Computed values

Task: estimate the r2SCAN+U result for Mg3Ni4O8 (P1).
Answer: unit cell volume (45 atoms) 427.1 Å³

Q: What does r2SCAN+rVV10 give for Hf2SnPtS8 (P3m1)?
A: The unit cell volume is 259.5 Å³ and the number of atoms in the cell is 12.

Q: What does r2SCAN+rVV10 give for MgMoF8 (P-421m)?
A: The unit cell volume (Z = 8) is 1006 Å³.

Q: What does HSE06 give for Na2CoO3 (C2/m)?
A: The unit cell volume (Z = 4) is 240.2 Å³.

Task: estimate the r2SCAN result for Cs2Rb3TlF6 (C2/m).
Answer: unit cell volume 571.4 Å³ and number of atoms in the cell 24

Q: What does LAK give for AlB2-type NbB2 (P6/mmm)?
A: The unit cell volume (3 atoms) is 28.63 Å³ and the volume per atom is 9.545 Å³.

Task: estimate the r2SCAN result for Ti3Ga2O (P4132).
Answer: unit cell volume 317.8 Å³ and number of formula units Z 4

Q: What does r2SCAN+U give for Sr2FeO3 (Immm)?
A: The unit cell volume (Z = 2) is 180.1 Å³ and the volume per atom is 15.01 Å³.

Task: estimate the HSE06 result for NaLiCaZrF8 (I-4).
Answer: unit cell volume (Z = 2) 299.5 Å³

Q: What does PBEsol give for Sc2S (P4/nmm)?
A: The unit cell volume is 120.1 Å³, the number of formula units Z is 2 and the volume per atom is 20.01 Å³.

Task: estimate the r2SCAN result for K3LiO2 (Pn-3m).
Answer: unit cell volume 230.5 Å³ and number of formula units Z 2

Q: What does PBEsol give for BePr3PSe4 (P-43m)?
A: The unit cell volume is 237.9 Å³ and the number of atoms in the cell is 9.

Task: estimate the r2SCAN+D4 result for BaAlSb2O8 (P-3m1).
Answer: unit cell volume 195.9 Å³ and number of atoms in the cell 12

Task: estimate the r2SCAN+rVV10+SOC result for RuCoAg2Al6 (P3m1).
Answer: unit cell volume 157.1 Å³ and number of formula units Z 1

Task: estimate the HSE06 result for MgBeMn2Te4 (R3m) (remark: not the ground state).
Answer: unit cell volume (hexagonal axes) 730.1 Å³ and number of formula units Z 3

Q: What does HSE03 give for ZrTa2W3 (P4/mmm)?
A: The unit cell volume (Z = 1) is 104.3 Å³.

Q: What does SevenNet-l3i5 (machine-learned potential) give for Ag3In2GaO6 (C2/m)?
A: The unit cell volume is 346.5 Å³ and the number of formula units Z is 2.

Q: What does r2SCAN give for Pd5Au2O8 (Immm)?
A: The unit cell volume (30 atoms) is 388.8 Å³ and the volume per atom is 12.96 Å³.

Task: estimate the HSE06 result for TiAl2 (Pmmn).
Answer: unit cell volume (Z = 2) 98.84 Å³ and volume per atom 16.47 Å³

Task: estimate the r2SCAN+rVV10 result for TmNb2Al4 (I4/mmm).
Answer: unit cell volume (Z = 2) 254.4 Å³

Task: estimate the SevenNet-l3i5 (machine-learned potential) result for BaFe2PAs (I4mm).
Answer: unit cell volume (Z = 2) 190.9 Å³ and volume per atom 19.09 Å³

Q: What does SG4 give for WPt2Cu (P4/mmm)?
A: The unit cell volume (Z = 1) is 56.67 Å³.

Q: What does PBEsol give for Cd2Mg4Se3Te3 (P3m1)?
A: The unit cell volume (Z = 1) is 361.4 Å³.

Q: What does EAM (force field) give for TiCuAl5 (P4/mmm) (remark: doubtful: it relaxed to a cell whose proportions differ from the given one's by over 8%)?
A: The unit cell volume is 121.9 Å³ and the number of atoms in the cell is 7.